First-principles data

compound	space group	theory	atomic volume [Å³/atom]
BaScF5 (barium scandium fluoride)	C2/c, #15	r2SCAN	13.6
La2HfO4 (lanthanum hafnium oxide)	P3m1, #156	r2SCAN	17.4